Ni$_{8}$Pt$_{2}$Ge [C2/m, no. 12] | r2SCAN + spin-orbit coupling | magnetocrystalline anisotropy K 2.98 MJ/m³ | magnetocrystalline anisotropy (MCA) 0.30 meV per magnetic atom | μ₀H_K 17 T | dimensionless magnetic hardness (κ) 4.32 | theoretical (BH)_max 40 kJ/m³ | spin contribution to the magnetization 0.45 T
V$_{5}$Se$_{2}$S$_{6}$ [C2/m, no. 12] | r²SCAN | bulk elastic modulus 71 GPa
Pd$_{5}$Ge [R32, no. 155] | r²SCAN | lowest zone-centre optic mode frequency (negative when imaginary) 20.33 cm-1
Rh$_{3}$Mg$_{2}$In [P4/mmm, no. 123] | SevenNet-0 (machine-learned potential) | bulk elastic modulus 140 GPa
Li3Ca2TaS6 [C2/m] | r²SCAN | atomization energy per atom with SOC 4.54 eV per atom
YIr$_{2}$Si$_{2}$ [P4/nmm, no. 129] | r²SCAN (remark: without LO-TO splitting) | top zone-centre optical mode 463 cm-1
tetragonal TiRh | r²SCAN | plasma frequency 5.29 eV | v$_{F}$,rms 3.71 ×10⁵ m/s | ρλ 7.46 ×10⁻¹⁶ Ω m² | minimum unscreened plasma frequency 4.74 eV | largest principal value of ω$_{p}$ 6.26 eV | product of resistivity and electron mean free path along the most favourable axis 5.92 ×10⁻¹⁶ Ω m²
ordered Mg$_{0.5}$Cd$_{0.5}$Se [R3m, no. 160] | MACE-MPA-0 (machine-learned potential) | mean atomic volume 28.6 Å³ per atom
ordered GdI$_{0.5}$Cl$_{2.5}$ [Pm, no. 6] | r2SCAN+rVV10 shifted to the HSE06 gap | long-wavelength refractive index 1.97 | ion-clamped dielectric constant 3.89 | index of refraction n for 589 nm light 2.02 | long-wavelength birefringence 0.085 | birefringence (λ = 589 nm) 0.095 | reciprocal dispersive power 28
Sr$_{2}$MoO$_{5}$ [P1, no. 1] | r²SCAN | electron effective mass m$_{n}$* (density of states) 6.9 m₀ | conduction band effective density of states N$_{c}$ at 300 K 4.5e+20 cm⁻³ | energy separation to the next conduction band 0.00 eV | hole mass 12 m₀ | density-of-states mass m$_{d}$* for holes 17 m₀ | VB effective density of states at 300 K 1.7e+21 cm⁻³
Ni$_{2}$Pd$_{5}$Pt$_{2}$ [C2/m, no. 12] | r²SCAN | formation energy from the elements -0.02 eV per atom
aragonite-type AmBO$_{3}$ | r2SCAN shifted to the HSE06 gap | index of refraction along a at a wavelength of 589 nm 1.86 | b-axis refractive index at 589 nm 1.98 | refractive index n$_{c}$ at 589 nm 2.06